Simulation summary

At the DFT-HSE06 level, a complex of an O atom occupying a P lattice site and a vacant P site (O_P–Va_P) in zinc-blende GaP in #216 (remark: O_P–v_P(-2) can rearrange into a lower defect; O_P–v_P can rearrange into a lower defect; shallow levels aren't counted) shows a most negative thermodynamically stable charge state of -2 e.